Computed values

## orthorhombic Mg2Cd2HgSe5 (Imm2, #44)
PBEsol results
remark: doubtful
one-third of the trace of the high-frequency dielectric tensor: 6.991
isotropically averaged refractive index n(λ → ∞): 2.644

## rhombohedral lead hafnate (R-3, #148)
r2SCAN results
one-third of the trace of the high-frequency dielectric tensor: 4.362
isotropically averaged refractive index n(λ → ∞): 2.089
Δn (ne − no): -0.122

## ZnTe (R3m)
N12 results
remark: doubtful
one-third of the trace of the high-frequency dielectric tensor: 8.465
isotropically averaged refractive index n(λ → ∞): 2.909
experimental value: ZnTe (cubic, point group -43m, F-43m): refractive index = 3.01 (single crystal, at 616 nm); ZnTe (sphalerite, F-43m): electronic permittivity = 7.28

## hawleyite (cadmium sulfide), +4.5% shear strain between [001] and [110]
PBEsol results
remark: doubtful
one-third of the trace of the high-frequency dielectric tensor: 6.462
isotropically averaged refractive index n(λ → ∞): 2.542
experimental value: unstrained CdS (hawleyite, F-43m): refractive index = 2.5 (at 589 nm); unstrained CdS (zincblende, F-43m): electronic permittivity = 5.27

## monoclinic Cs2ThBr2I4 (C2/m, #12)
r2SCAN results
one-third of the trace of the high-frequency dielectric tensor: 3.294
isotropically averaged refractive index n(λ → ∞): 1.815

## cubic Ba3SnTe4 (Pm-3m, #221)
PBEsol results
remark: doubtful
one-third of the trace of the high-frequency dielectric tensor: 10.11
isotropically averaged refractive index n(λ → ∞): 3.179

## orthorhombic Mg3O2Se (Immm, #71)
PBEsol results
remark: doubtful
one-third of the trace of the high-frequency dielectric tensor: 4.710
isotropically averaged refractive index n(λ → ∞): 2.170

## monoclinic K2Cd2OSe2 (C2/m, #12)
PBEsol results
remark: doubtful
one-third of the trace of the high-frequency dielectric tensor: 5.291
isotropically averaged refractive index n(λ → ∞): 2.300

## monoclinic ZnCdSSe (Cm, #8), at 1.5 GPa
PBEsol results
remark: doubtful
one-third of the trace of the high-frequency dielectric tensor: 6.779
isotropically averaged refractive index n(λ → ∞): 2.604

## MgIn2SeSTe2 (P1)
PBEsol results
remark: doubtful
one-third of the trace of the high-frequency dielectric tensor: 7.890
isotropically averaged refractive index n(λ → ∞): 2.809

## tetragonal BaGeP2 (I-42d, #122)
PBEsol results
remark: doubtful
one-third of the trace of the high-frequency dielectric tensor: 11.61
isotropically averaged refractive index n(λ → ∞): 3.407

## monoclinic ordered Zn0.5Cd0.5Se (Cm, #8), at 1 GPa
AK13 results
one-third of the trace of the high-frequency dielectric tensor: 5.571
isotropically averaged refractive index n(λ → ∞): 2.360

## tetragonal SrCu2SiS4 (I-42m, #121)
SOGGA results
one-third of the trace of the high-frequency dielectric tensor: 7.263
isotropically averaged refractive index n(λ → ∞): 2.695

## monoclinic AgBiO2 (C2/m, #12)
r2SCAN results
one-third of the trace of the high-frequency dielectric tensor: 5.553
isotropically averaged refractive index n(λ → ∞): 2.356

## SrPb4Se5 (Immm)
r2SCAN results
one-third of the trace of the high-frequency dielectric tensor: 12.64
isotropically averaged refractive index n(λ → ∞): 3.555

## Sr2MgSb2 (Cmc21)
r2SCAN results
one-third of the trace of the high-frequency dielectric tensor: 8.281
isotropically averaged refractive index n(λ → ∞): 2.878

## monoclinic Mg2Bi2O7 (C2/m, #12), on the lattice of Mg2V2O7
PBEsol results
remark: doubtful
one-third of the trace of the high-frequency dielectric tensor: 5.897
isotropically averaged refractive index n(λ → ∞): 2.428

## cubic LaAlF6 (Fm-3m, #225)
AM05 results
one-third of the trace of the high-frequency dielectric tensor: 1.972
isotropically averaged refractive index n(λ → ∞): 1.404
Δn (ne − no): 0.000

## orthorhombic cesium nitrate (Pmmn, #59), +2% biaxial strain in the (100) plane
LDA results
one-third of the trace of the high-frequency dielectric tensor: 2.482
isotropically averaged refractive index n(λ → ∞): 1.575
experimental value: unstrained CsNO3 (hexagonal, P31): refractive index = 1.55

## orthorhombic SrLaAuSTe2 (Cmcm, #63), +1.6% biaxial strain in the (001) plane, other dimensions held
PBEsol results
remark: doubtful
one-third of the trace of the high-frequency dielectric tensor: 10.05
isotropically averaged refractive index n(λ → ∞): 3.171

## MgHgZn2Te4 (I-4)
PBEsol results
remark: doubtful
one-third of the trace of the high-frequency dielectric tensor: 9.269
orientation-averaged phonon thermal conductivity at room temperature: 2.605 W/m·K
in-plane (⊥ c) lattice thermal conductivity at room temperature: 2.752 W/m·K
lattice thermal conductivity κL along c at room temperature: 2.312 W/m·K
average lattice thermal conductivity of the isotopically pure crystal at room temperature: 2.637 W/m·K
isotropically averaged refractive index n(λ → ∞): 3.044